Calculated properties

Mn₂YSrO₆ (space group P2₁/m, #11) | r²SCAN | net magnetic moment: 7.0 μB/formula unit